Simulation summary

Ga3Ir2Mg2 (space group C2/m)
functional: r2SCAN
E_coh: 4.24 eV/atom
electronic density of states at the Fermi level N(E_F): 0.34 per eV per atom
band-structure Sommerfeld coefficient γ_band: 5.67 mJ/(mol K²)
volumetric mass density: 9.03 g/cm³
formation energy E_f calculated with spin–orbit coupling (SOC): -0.487 eV/atom

Ca2Pt7AlSi3 (space group I-4m2)
functional: r2SCAN
energy above the convex hull: 44 meV atom⁻¹
E_coh: 5.72 eV/atom
electronic density of states at the Fermi level N(E_F): 0.22 per eV per atom
band-structure Sommerfeld coefficient γ_band: 6.8 mJ/(mol K²)
volumetric mass density: 11.65 g/cm³
formation energy E_f calculated with spin–orbit coupling (SOC): -0.952 eV/atom

glassy Zr–Ta–N (50 at.% Zr, 10 at.% Ta and 40 at.% N)
functional: r2SCAN
remark: a learned potential made the glass; some cells are partly ordered
density of states N(E_F): 0.43 per eV per atom
γ_bare: 1.2 ×10⁻⁴ k_B/K per atom

AuRuBa2N (space group P4/mmm)
functional: r2SCAN+rVV10
energy above the convex hull: 51 meV atom⁻¹
E_coh: 4.54 eV/atom
electronic density of states at the Fermi level N(E_F): 0.39 per eV per atom
band-structure Sommerfeld coefficient γ_band: 4.60 mJ/(mol K²)
volumetric mass density: 7.93 g/cm³
formation energy E_f calculated with spin–orbit coupling (SOC): -0.579 eV/atom